First-principles data

MACE-MPA-0 (machine-learned potential) run on TiTaAl2 [C2/m] finished: cell volume V (24 atoms) = 391.5 Å³
PBEsol run on Cs2SeS2 [Cmc21] finished: cell volume = 664.8 Å³, number of atoms in the cell = 20
SCAN+rVV10 run on gold diantimonide [Pnnm] finished: cell volume V (6 atoms) = 153.6 Å³
r²SCAN run on Sr2YPaN4 [P2/m] finished: cell volume (Z = 1) = 133.0 Å³